DFT results

| Crystal | Space group | Functional | Remark | Result |
|---|---|---|---|---|
| Sc3Ru3CP2 | P-62m, hexagonal | DFT (r2SCAN) | - | unit cell volume 125.5 Å³; number of formula units Z 1 |
| MoPt | Pmma | revTPSS | - | unit cell volume (4 atoms) 59.68 Å³ |
| NdIr4B4 | P42/n, tetragonal | DFT (r2SCAN) | - | unit cell volume (18 atoms) 232.9 Å³ |
| Ir4As4Te3Se | R3 | DFT (r2SCAN) | - | unit cell volume (hexagonal axes) 699.0 Å³; number of formula units Z 3 |
| Sc4Sb4SeS11 | P1, triclinic | r2SCANh | - | unit cell volume 458.6 Å³; number of formula units Z 1 |
| WRu2Cu | Fm-3m, cubic | PET-OMAD-S (machine-learned potential) | - | unit cell volume 217.1 Å³; number of formula units Z 4 |
| Li2MnPt2 | P-1, triclinic | DFT (r2SCAN) | - | unit cell volume (10 atoms) 142.6 Å³ |
| Sc3CuAl7Ge | Pmmm, orthorhombic | DFT (r2SCAN) | - | unit cell volume (12 atoms) 199.7 Å³; volume per atom 16.64 Å³ |
| CdPb7 | Fm-3m, cubic | DFT (r2SCAN) | - | unit cell volume 966.7 Å³; number of formula units Z 4 |
| BaLaZn2Ge2 | P-3m1, trigonal | vdW-DF | - | unit cell volume (Z = 1) 163.2 Å³; volume per atom 27.20 Å³ |
| 2H-NbS2 | - | r2SCAN+D3(BJ) | doubtful: a label or description may not fit the structure that was computed | unit cell volume (6 atoms) 117.0 Å³; volume per atom 19.50 Å³ |
| TaAu | Pmmn, orthorhombic | DFT-PBEsol | - | unit cell volume 68.72 Å³; number of formula units Z 2 |
| cubic K2SiF6 | Fm-3m, cubic | DFT (r2SCAN) | - | unit cell volume 518.8 Å³; number of formula units Z 4 |
| CuPt-ordered In2SbAs | - | DFT-PBE | - | unit cell volume (hexagonal axes, 12 atoms) 402.5 Å³ |
| InGa2Si | Pmmm, orthorhombic | DFT (r2SCAN) | - | unit cell volume 78.57 Å³; number of atoms in the cell 4 |
| MgAl2GeO6 | R3, rhombohedral | AM05 | - | unit cell volume (hexagonal axes) 274.8 Å³; number of atoms in the cell 30 |
| Sr4N2HBr | R-3m, rhombohedral | DFT-PBEsol | - | unit cell volume (hexagonal axes, Z = 3) 517.1 Å³ |
| YLu3Sb2Te2 | Cm | SevenNet-0 (machine-learned potential) | - | unit cell volume (Z = 2) 454.2 Å³ |
| PdB2SiO6 | R-3, rhombohedral | DFT (r2SCAN) | - | unit cell volume (hexagonal axes, 30 atoms) 263.8 Å³ |
| ScGe2SbTe5 | P3m1, trigonal | DFT (LDA) | - | unit cell volume 248.0 Å³; number of atoms in the cell 9 |
| ZrS2 | P63mc, hexagonal | r2SCAN+D3(BJ) | - | unit cell volume 138.1 Å³; number of atoms in the cell 6 |
| InGeSb | P213, cubic | DFT-PBEsol | - | unit cell volume 316.0 Å³; number of atoms in the cell 12 |
| RuIrSi2 | P4/mmm | DFT (r2SCAN) | - | unit cell volume (Z = 1) 51.42 Å³ |
| InAl2NP2 | Imm2 | DFT-PBEsol | - | unit cell volume (12 atoms) 218.1 Å³; volume per atom 18.17 Å³ |